Simulation summary

r2SCAN+rVV10 gives monoclinic Ba6AsP2N (P21/c, #14) an elastic stiffness C44 of 16.2 GPa, an elastic stiffness C55 of 8.3 GPa, an elastic stiffness C66 of 13.3 GPa, an elastic stiffness C15 of 1.1 GPa, an elastic stiffness C25 of 5.2 GPa and an elastic stiffness C35 of -5.6 GPa.
PBEsol gives tetragonal GaLaH4F2 (I4/mmm, #139) an electron effective mass m* of 0.94 m_e.
r2SCAN+U shifted to the HSE06 gap gives rhombohedral CrBe2KF8 (R-3, #148) a long-wavelength index of refraction of 1.41, a high-frequency dielectric constant of 2.00, a refractive index at 589 nm of 1.42, a double refraction at long wavelengths of 0.006, an optical anisotropy Δn (589 nm) of 0.006 and a νd of 86.
r2SCANh gives β-lithium gallate an elastic stiffness c33 of 166 GPa, an elastic stiffness c44 of 54.7 GPa and an elastic stiffness c66 of 55.3 GPa.
r2SCAN+rVV10 predicts that the (11-21) surface of KXe34Cl (P-6m2) (remark: perhaps lowered by a distortion) has an E_surf of 0.09 J m-2.
HSE06+BSE predicts that orthorhombic Mg2PN3 (Cmc21, #36) ((100) in-plane biaxial strain of +2.4%) has an EB of the lowest-lying direct exciton of 0.596 eV, a first bright exciton energy EX of 5.143 eV and an index of refraction at 589 nm (excitons included) of 2.133.
r2SCAN predicts that recoil-free γ-ray resonance absorption by ruthenium-99 in tetragonal Ru2CaBaSi2 (P4mm, #99) has a Ru Mössbauer shift δ (w.r.t. Ru metal) of -0.33 mm/s, a nuclear quadrupole coupling constant of ruthenium of 0.73 mm/s, a principal component of the electric field gradient at the ruthenium site of 9.45 ×10²¹ V/m² and a Ru quadrupolar asymmetry parameter ηQ of 0.11.
r2SCAN+rVV10 gives the CrSBr(001)/La2O2Te(101) interface a work of separation of 0.423 J m-2, a shortest interfacial contact distance of 3.20 Å and an interface dipole Δ of 2.17 eV.
PBEsol predicts that a neutral Te vacancy (5-fold site) in Hf2InTe4 (P2/m) (28-atom cell) has a mean density of states in a window of roughly ±0.4 eV centred on EF of 0.445 states/eV per atom.
PBEsol gives a neutral Zn-on-Te antisite defect (Zn(Te)) (next to 4 Zn) in trigonal Zn3HgSTe3 (P3m1, #156) (cell size N_atoms = 32) a computed highest occupied to lowest unoccupied eigenvalue gap of 0.058 eV.
r2SCAN gives Ti4C2SbAs (P-6m2) an avg. Bader charge (Ti) of 1.55 e, an avg. Bader charge (C) of -2.05 e, an avg. Bader charge (Sb) of -0.90 e and an avg. Bader charge (As) of -1.19 e.
r2SCAN predicts that the (100) face of cubic GaIrRuZr (F-43m, #216) (terminated by RuIr over ZrGa) has a WF of 4.22 eV.
WC gives trigonal Ag7Si2 (P-3m1, #164) a mean density of states in a window of roughly ±0.2 eV centred on EF of 0.260 states/eV per atom.
r2SCAN+U ΔSCF, scaled to measurement predicts that monoclinic MgSrP3O2N5 (P21/c, #14) has an estimated energy of the first Ce³⁺ 4f–5d absorption band of 3.76 eV.
r2SCAN+rVV10 gives RbSnI2Br (P21/m) an electron effective mass at 2° from the a axis of 0.21 m_e, an electron effective mass along the b axis of 1.4 m_e and a me* (2° from c*) of 4.2 m_e.
HSE06 gives cubic GaSc3O (Pm-3m, #221) an atomic volume of 16.3 A^3/atom.
r2SCAN+rVV10 predicts that triclinic Ba4Ge2Te5Se3 (P1, #1) has an energy above hull (E_hull) of 14 meV atom⁻¹, an E_coh of 4.08 eV/atom, a density of 5.35 g/cc and a formation energy with SOC of -1.390 eV/atom.
r2SCAN+rVV10 with HSE06 band edges predicts that Sm on Mg's site in Mg3TeSe2 (Cc) (site 4a at 0.03 0.24 0.5, in the growth that favours it most) (remark: further charges may be stable) has an E_form (EF at midgap) of 0.62 eV.
r2SCANh predicts that alpha-copper(II) orthovanadate has a formation enthalpy of -1.75 eV/atom.
r2SCAN+rVV10 predicts that orthorhombic VAu2Cs2Te4 (C222, #21) has a V quadrupolar coupling magnitude of 2.04 MHz, a V NQR frequency ν_NQR (highest line) of 0.435 MHz, a principal component of the electric field gradient at the tellurium site of 19.5 ×10²¹ V/m² and a Te quadrupolar asymmetry parameter ηQ of 0.61.
r2SCAN predicts that rock salt hafnium nitride has an equilibrium crystal shape (ECS) elongation of 1, a flatness of the Wulff construction of 1, an area fraction of the dominant facet family in the Wulff shape of 67.1 %, a surface energy weighted by Wulff facet area fractions of 1.78 J m-2, an energy of formation of a 5 nm nanocrystal of -1.703 eV/atom and a Wadell sphericity of the Wulff polyhedron of 0.87.
r2SCAN predicts that orthorhombic Zn2Cu9La3 (Immm, #71) has an average Bader volume per La atom of 21.2 Å³, an average Bader volume per Cu atom of 16.3 Å³ and an average Bader volume per Zn atom of 15.3 Å³.
r2SCAN predicts that tetragonal Zn5Cu4Hf (P4/mmm, #123) has a compression modulus of 130 GPa.
OFR2 predicts that tetragonal Bi2HgSn2 (I4/mmm, #139) has a mean density of states in a window of roughly ±0.2 eV centred on EF of 0.340 states/eV per atom.